First-principles data

Q: What does r2SCAN+rVV10 give for amorphous S₄₃Te₂₂Sb₁₉Ge₁₆ (remark: a learned potential made the glass)?
A: The vibrational entropy at 300 K is 4.64 k_B per atom and the zero point energy EZP is 31.6 meV per atom.

Q: What does r2SCAN meta-GGA give for V₄Ru₅Si (space group P4/mmm, no. 123)?
A: The ΔE_hull is 55 meV per atom, the crystal binding energy relative to isolated atoms is 5.89 eV/atom, the density of states at the Fermi level is 0.87 per eV per atom, the bare Sommerfeld coefficient is 20.4 mJ/(mol K²) and the calculated density is 9.27 g/cm³.